Calculated properties

Within r²SCAN+rVV10 with HSE06 band edges, InSe(0001) (P63/mmc)/Pb3O4(110) is found to have a valence-band offset (InSe minus Pb3O4) of -0.0307 eV and a conduction-band offset (InSe minus Pb3O4) of -0.651 eV.

KMnH2BP2O9 (space group P21/c, No. 14) was studied in r²SCAN+U, where its magnitude of CQ(Mn) equals 11.2 MHz, its highest Mn NQR frequency equals 3.08 MHz, its B-site Vzz equals 0.30 ×10²¹ V/m², its boron electric field gradient (EFG) asymmetry parameter equals 0.97, its magnitude of CQ(B) equals 0.292 MHz and its highest B NQR frequency equals 0.167 MHz.

ScCu2Zn4 (space group I4/mmm) was studied in r2SCAN, where its density equals 7.24 g/cc, its formation energy ΔEcp relative to the most competing phases equals 17 meV/atom, its cohesive energy equals 2.77 eV/atom and its N(EF) equals 0.32 per eV per atom.

Fe8Co (space group I4/mmm, No. 139) was studied in PBEsol+DMFT at 600 K with a fixed double counting, paramagnetic, where its band gap of the paramagnetic state from DMFT equals 0.0 eV, its largest instantaneous local magnetic moment along one axis from DMFT equals 2.47 μB and its largest long-lived local moment along one axis in paramagnetic DMFT equals 2.00 μB.

RbCd2Zn2As3 (space group P-4m2, No. 115) was studied in AM05, where its volume per atom equals 24.4 Å³ per atom.

Within r2SCAN, TiCrSi (space group P-62m, No. 189) is found to have an enthalpy of formation of -0.55 eV/atom.

Within HSE06, Rb2SrCl4 (space group Pbam) is found to have a calculated electronic band gap of 6.35 eV.

Ca2AgGa (space group Amm2, No. 38) was studied in r2SCAN, where its plasma frequency ωp equals 4.10 eV, its RMS Fermi velocity equals 4.51 ×10⁵ m/s, its bulk resistivity × electron mean free path equals 14.9 ×10⁻¹⁶ Ω m², its min. plasma freq. equals 3.37 eV, its highest plasma frequency ωp in any direction equals 4.52 eV and its product of bulk resistivity and mean free path (ρ0λ) along the optimal axis equals 12.4 ×10⁻¹⁶ Ω m².

Within r²SCAN+rVV10, RbCuThS3 (space group Cmcm, No. 63) (at T = 300 K) is found to have a frequency at 50% cumulative lattice thermal conductivity for 100 nm grains of 47 cm-1 and a frequency at 90% cumulative lattice thermal conductivity for 100 nm grains of 231 cm-1.

LaAgSb2 (space group P4/nmm) was studied in r²SCAN+rVV10, where its 1D u_rms(La) at 0 K equals 0.035 angstrom, its 1D u_rms(Ag) at 0 K equals 0.045 angstrom and its 1D u_rms(Sb) at 0 K equals 0.039 angstrom.

ReP3 (space group Pnma, No. 62) was studied in Meep, on r²SCAN with the gap of HSE06, where its wire-grid extinction ratio (ER) at λ = 193 nm equals 24.8 dB and its transmittance of the wire-grid polariser at a wavelength of 193 nm equals 40 %.

Within MS-PBEl, the neutral Mn_Al defect (11-fold site) in MnPt2Al4 (space group R-3m, No. 166) (28 atoms/cell) is found to have a density of states within about 0.4 eV of the Fermi energy of 0.394 states/eV per atom, a spin polarisation near the Fermi level of -16.35 %, a cell spin magnetic moment of 18.11 μB and a highest spin moment of any atom of 3.969 μB.

Within r²SCAN+rVV10, InP(110) covered by Ba2MgWO6(110) is found to have a work of separation W_sep of 0.70 J m⁻², a d_min (film–substrate) of 2.16 angstrom and a dipole-induced potential shift at the interface of -0.98 eV.

TiVTc2 (space group Fm-3m, No. 225) was studied in r2SCAN, where its e-ph-limited resistivity at 300 K, minimised over current direction equals 9.04 micro-ohm cm.

Within LDA, Zr3Te2 (space group I4/mmm) is found to have a bulk modulus of 61 GPa.

K2CuCl3F (space group Amm2, No. 38) was studied in r²SCAN+rVV10, where its magnetization M equals 0.00 μB per atom.

tetragonal CaMnO3 was studied in r²SCAN+U, where its magnetization M equals 0.00 μB per atom.

KHg(CN)2I (space group Cmcm, No. 63) was studied in r²SCAN + spin-orbit coupling, where its magnitude of the valence-band spin splitting equals 0.00 meV, its coefficient α of the SOC-induced valence-band spin splitting equals 0.00 eV Å, its spin splitting of the conduction band equals 0.00 meV and its conduction-band spin-splitting coefficient α equals 0.00 eV Å.

Within r2SCAN, Tm3Mg11 (space group Immm, No. 71) is found to have a volume per atom of 24.6 Å³ per atom.

Within HSE06, PbSnSSe (space group R-3m, No. 166) ((0001) in-plane biaxial strain of -2%) is found to have a volume per atom of 26.4 Å³ per atom.

The V_Se defect in Mg2OSe (space group Pmmn, No. 59) (optimal growth conditions for forming the defect) was studied in r²SCAN with HSE06 band edges, where its E_form at the VBM (q = +2) equals -2.47 eV, its E_form at the VBM (q = +1) equals -0.75 eV, its E_form at the VBM (q = 0) equals 1.56 eV, its E_form at the VBM (q = -1) equals 5.12 eV, its E_form at the VBM (q = -2) equals 8.71 eV and its E_form at the VBM (q = -3) equals 13.06 eV.

The (100) surface of NbNiGe (space group Pnma) (12.5 Å film) was studied in r2SCAN, where its average distance from each atom to its closest neighbor equals 2.437 angstrom, its slab thickness between the outermost nuclei equals 12.22 angstrom and its shortest interatomic contact equals 2.281 angstrom.

NaAg2UCl8 (space group P-1, No. 2) was studied in r²SCAN+U, where its U spin moment magnitude (with SOC) equals 1.05 μB and its net spin magnetic moment including spin–orbit interaction equals 0.93 μB per formula unit.

Within LDA, CaIrGa3 (space group I4mm, No. 107) (remark: doubtful: it includes the strain energy of another functional's geometry) is found to have an enthalpy of formation of -0.50 eV/atom.

FeCoPt2 (space group P4/mmm, No. 123) was studied in r2SCAN, where its largest local moment equals 3.37 μB, its saturation magnetic polarisation Js equals 1.27 T, its abs(P(EF)) equals 34 % and its energy advantage of parallel spin alignment over the best alternative arrangement equals 22 meV per magnetic atom.

Y6Ge2AsSe3 (space group C2/m, No. 12) was studied in r²SCAN+rVV10, where its abs. cross section per particle volume (small sphere in water, 400–700 nm) equals 14 μm²/μm³ and its abs. cross section per particle volume (small sphere in water, 700–1350 nm) equals 5.7 μm²/μm³.

Ti2SiPTe2 (space group P-4m2, No. 115) was studied in rVV10 (remark: without LO-TO splitting), where its ω_max(Γ) equals 368 cm-1.

Ti2Rh5GaB2 (space group P4/mbm, No. 127) was studied in r2SCAN, where its number of electrons in occupied 4p states per Ga atom equals 2.3, its gallium 4p band centre (filled states only, Fermi level at zero) equals -4.22 eV, its number of electrons in occupied 2p states per B atom equals 2.5 and its boron 2p band centre (filled states only, Fermi level at zero) equals -5.10 eV.

Y2InAl2 (space group P4/mbm, No. 127) was studied in r2SCAN, where its CIE 1976 lightness equals 78, its a* equals -2, its CIE 1976 b* coordinate equals 3 and its C*ab equals 3.

Within r2SCAN, Ca2RhAu (space group P4/mmm) is found to have a bare intraband plasma frequency ħω_p of 4.22 eV, a lowest principal unscreened plasma frequency of 4.02 eV, an energy of the lowest plasmon mode of 11.00 eV, a −Re(ε)/Im(ε) at a wavelength of 633 nm of 0.97, an αs (opaque sample) of 34 % and a luminous transmittance T_lum for a 10 nm thin film of 37 %.

Rb2AgHgCl6 (space group P21/c, No. 14) was studied in r²SCAN+rVV10, where its average Rb Bader charge equals 0.88 e, its average Ag Bader charge equals 0.83 e, its average Hg Bader charge equals 0.92 e and its average Cl Bader charge equals -0.59 e.

Within AM05, a (110) film of SrCa4Mg (thickness ≈ 8 Å, indices referred to the ordered cell, La substituted for the outermost Ca) is found to have a density of states within about 0.2 eV of the Fermi energy of 1.461 states/eV per atom.